Computed values

| crystal | symmetry | functional | result | measured |
|---|---|---|---|---|
| Rb₂Ca₂US₆ | C2/m | r²SCAN+rVV10 | E_hull 45 meV/atom; cohesive energy of the solid 4.61 eV/atom; D_calc 3.53 g/cc; spin-orbit-corrected formation energy per atom -1.849 eV/atom | - |
| CsScGeS₄ | P2₁/m | r²SCAN+rVV10 | E_hull 36 meV/atom; cohesive energy of the solid 4.42 eV/atom; D_calc 3.48 g/cc | - |
| cerussite (PbCO3) | Pnma | DFT-r2SCAN | E_hull 0.0 meV/atom; cohesive energy of the solid 5.28 eV/atom; D_calc 6.58 g/cc; spin-orbit-corrected formation energy per atom -1.420 eV/atom | cohesive energy 2358.3 kJ/mol, or 4.8884 eV per atom (298.15 K, atomisation enthalpy at 298 K), density 6.6 g/cm³ (cerussite, specific gravity), formation enthalpy -699.1 kJ/mol (orthorhombic, 298 K) |
| Na2RhCuH6 | P-3m1 | DFT-r2SCAN | E_hull 23 meV/atom; cohesive energy of the solid 2.82 eV/atom; D_calc 3.26 g/cc | - |